{"formula": "Ga4GeRh5", "sg": "#123", "xc": "DFT-r2SCAN", "B0 [GPa]": 206}
{"formula": "CuTa2O6", "sg": "P21/c", "xc": "DFT-r2SCAN", "B0 [GPa]": 125}
{"formula": "As2GeSe4", "sg": "#166", "xc": "r2SCAN+D4", "B0 [GPa]": 41}
{"formula": "half-Heusler CoSnTa", "xc": "DFT-r2SCAN", "B0 [GPa]": 181}
{"formula": "CaDyTe2", "sg": "#123", "xc": "DFT-r2SCAN", "B0 [GPa]": 55}
{"formula": "Mo3FeNi2C", "sg": "Fd-3m", "xc": "DFT-r2SCAN", "B0 [GPa]": 241}
{"formula": "Y6AsS5", "sg": "C2/m", "xc": "DFT-r2SCAN", "B0 [GPa]": 96}
{"formula": "Br6NaRh", "sg": "#148", "xc": "WC", "B0 [GPa]": 23}
{"formula": "AuMn2Ti3", "sg": "#123", "xc": "DFT-r2SCAN", "B0 [GPa]": 87}
{"formula": "Cd7GdHg7LiSe8Te8", "sg": "#6", "xc": "r2SCAN+rVV10", "B0 [GPa]": 34}
{"formula": "Ag2AuZn4", "sg": "#65", "xc": "DFT-r2SCAN", "B0 [GPa]": 103}
{"formula": "Ba4Mg5Y", "sg": "#123", "xc": "DFT-r2SCAN", "B0 [GPa]": 20}
{"formula": "huntite-type gadolinium iron borate", "xc": "vdW-DF-cx", "B0 [GPa]": 167}
{"formula": "C14H16CdN2O6S", "sg": "C2/c", "xc": "r2SCAN+rVV10", "B0 [GPa]": 23}
{"formula": "AlGa2In2N5", "sg": "#8", "xc": "PET-OMat-S+D3(BJ) (machine-learned potential)", "B0 [GPa]": 156}
{"formula": "F6InV", "sg": "#148", "xc": "r2SCAN+U", "B0 [GPa]": 25}